Computed values

Pb3S6Sn2Zn (space group C2/m); PET-OMAD-S (machine-learned potential); unit cell volume (24 atoms) 562.5 Å³; volume per atom 23.44 Å³
ErS (space group F-43m); PBE; unit cell volume 240.9 Å³; number of formula units Z 4; volume per atom 30.11 Å³
M'-YTaO4 (space group P2/c); r2SCAN; unit cell volume (Z = 2) 147.2 Å³; volume per atom 12.27 Å³
CdO8Sc4Zn (space group F-43m); PBEsol; unit cell volume 693.4 Å³; number of formula units Z 4
As2CaMg2 (space group P-3m1); WC; unit cell volume 115.6 Å³; number of atoms in the cell 5
Al2InN3 (space group P-3m1); PET-OMat-S (machine-learned potential); unit cell volume (Z = 2) 119.2 Å³
HfNiZr2 (space group Cmcm); r2SCAN; unit cell volume 314.1 Å³; number of formula units Z 4
CNTi4 (space group I-4m2); PET-OMAD-S (machine-learned potential); unit cell volume 152.9 Å³; number of atoms in the cell 12; volume per atom 12.74 Å³